Simulation summary

Q: What does r2SCAN give for CuSnF₆ (P-1, triclinic)?
A: The elastic constant (C44) is 33.6 GPa, the elastic constant (C55) is 34.8 GPa, the elastic constant (C66) is 24.9 GPa, the elastic constant (C14) is 17.8 GPa, the elastic constant (C15) is 2.2 GPa and the elastic constant (C16) is 5.5 GPa.

Q: What does HSE06 give for CuNiSbS₄ (Imma, orthorhombic)?
A: The computed band gap is 0.67 eV.

Q: What does r2SCAN+U give for the (111) surface plane of double perovskite Sr₂CrTaO₆ (terminated by half a layer of Cr, with SrO₃ beneath)?
A: The outer atoms move out from slab middle (Cr) is -0.37 Å.

Q: What does r2SCAN+rVV10 give for disilver telluride (P-3m1, trigonal)?
A: The mean Bader basin volume (Ag) is 19.1 Å³ and the mean Bader basin volume (Te) is 32.4 Å³.

Task: estimate the r2SCAN result for CdGa₄P₄S (R3m, rhombohedral).
Answer: elastic constant (C11) 151 GPa, elastic constant (C12) 47.2 GPa, elastic constant (C13) 41.0 GPa, elastic constant (C33) 172 GPa, elastic constant (C44) 38.4 GPa and elastic constant (C14) -12.4 GPa

Q: What does r2SCAN give for Sr3IrAg (C2/m)?
A: The density is 5.38 g/cm³.

Q: What does N12 give for Ta₂V₃Re₆Si (Amm2, orthorhombic)?
A: The energy of formation is -0.31 eV/atom.

Task: estimate the r2SCAN and r2SCAN+rVV10 result for BSeF (R3m).
Answer: highest polar longitudinal frequency 1284 cm-1